{"compound": "Rb2K2V2O7", "space_group": "C2/m", "method": "r2SCAN meta-GGA", "magnitude of the V quadrupole coupling constant [MHz]": 4.64, "highest V NQR frequency [MHz]": 0.987}
{"compound": "monoclinic caesium hydrogen sulphate", "method": "r2SCAN meta-GGA", "magnitude of the H quadrupole coupling constant [MHz]": 0.177, "highest H NQR frequency [MHz]": 0.140, "zz component of the S electric-field-gradient tensor in its principal axis system [×10²¹ V/m²]": 5.64, "electric field gradient asymmetry η at the sulfur nucleus": 0.28, "magnitude of the S quadrupole coupling constant [MHz]": 9.46, "highest S NQR frequency [MHz]": 4.79}